Simulation summary

Task: estimate the r²SCAN+D3(BJ)-ATM result for ZrSrP2O8 in No. 12.
Answer: lowest optical phonon at the zone centre (negative if imaginary) -43.11 cm⁻¹, mean electronic relative permittivity 2.915 and long-wavelength refractive index (mean over directions) 1.707